- ZnGa2SiO6 in Imma, #74: r2SCAN unit cell volume (80 atoms) 802.4 Å³
- BaPtSi3 in I4mm: r2SCAN volume of the unit cell 197.3 Å³, number of atoms in the cell 10
- InAl3As3Sb in R3m, #160: PET-OMAD-S (machine-learned potential) unit cell volume (hexagonal axes, 24 atoms) 617.0 Å³
- CaMoN2 in P63/mmc: PBEsol unit-cell volume 88.06 Å³, number of atoms in the cell 8
- tetragonal Sr2ZnMoO6: r2SCAN unit cell volume (20 atoms) 249.1 Å³, volume per atom 12.46 Å³
- Ga5AlAs6 in R3, #146: PBEsol cell volume V (hexagonal axes) 816.4 Å³, number of atoms in the cell 36
- Ba2HfZrO6 in P4/mmm, #123: PBE+D3(BJ)-ATM volume of the conventional unit cell 147.7 Å³, number of atoms in the cell 10
- NbSn2Bi in Fmmm: r2SCAN+rVV10 conventional cell volume 846.7 Å³, number of formula units Z 8
- MgRu8Ga23 in Cm, #8: r2SCAN unit-cell volume 1130 Å³, number of formula units Z 2
- In3BN4 in P-43m, #215: GFN1-xTB (tight binding) cell volume (Z = 1) 112.2 Å³, volume per atom 14.02 Å³
- Mg2SnSe4 in I-42m, #121: BLYP+D3(BJ) unit cell volume (Z = 2) 379.5 Å³, volume per atom 27.11 Å³
- Zr3Co4Ge2Si2 in Immm, #71: r2SCAN+rVV10 unit-cell volume 312.5 Å³, number of atoms in the cell 22, volume per atom 14.20 Å³